Calculated properties

According to PET-MAD-S 1.6 (machine-learned potential), HfSn2 in I4/mcm has a unit cell volume of 313.7 Å³ and a number of atoms in the cell of 12.
At the r2SCAN level, Y4N2S3 in C2/c shows a unit cell volume (Z = 8) of 1434 Å³.
According to SevenNet-l3i5 (machine-learned potential), silver (Ag) in I4/mmm has a unit cell volume (2 atoms) of 36.46 Å³.
According to r2SCAN, BaHo2FeS5 in I4/mcm has a unit-cell volume of 783.4 Å³, a number of atoms in the cell of 36 and a volume per atom of 21.76 Å³.
According to rVV10, Ge2Te3 in P-31m has a volume of the conventional unit cell of 308.4 Å³ and a number of atoms in the cell of 10.
According to HSE06, LiZr3PO5 in P3m1 has a unit cell volume (10 atoms) of 127.2 Å³.
According to PBE+U, Sm4NiCo2O10 in I4/mmm has a conventional cell volume (Z = 2) of 390.0 Å³ and a volume per atom of 11.47 Å³.
According to PBEsol, MgCdSi2Sb4 in I-4 has a cell volume V of 476.7 Å³, a number of formula units Z of 2 and a volume per atom of 29.79 Å³.
According to r2SCAN+U, NiHf2O5 in Cc has a unit-cell volume of 373.4 Å³, a number of formula units Z of 4 and a volume per atom of 11.67 Å³.
According to r2SCAN, LiMg5B12 in P6/mmm has a volume of the conventional unit cell (18 atoms) of 170.1 Å³.
According to r2SCAN, rhombohedral perovskite cesium germanium iodide has a unit cell volume (hexagonal axes) of 679.6 Å³ and a number of atoms in the cell of 15.
At the SevenNet-0 (machine-learned potential) level, FeAuNi2 in R-3m shows a volume of the conventional unit cell (hexagonal axes, Z = 3) of 165.7 Å³ and a volume per atom of 13.81 Å³.
At the r2SCAN level, TeSe in F-43m shows a volume of the conventional unit cell (Z = 4) of 301.1 Å³.
At the r2SCAN level, SrSc4Si4 in Pmmn shows a unit cell volume of 388.1 Å³, a number of atoms in the cell of 18 and a volume per atom of 21.56 Å³.
At the r2SCAN level, FeIr3 in Pm-3m shows a volume of the conventional unit cell of 55.61 Å³ and a number of formula units Z of 1.
According to r2SCANh, double perovskite LiBa2ReO6 has a unit cell volume of 532.8 Å³ and a number of atoms in the cell of 40.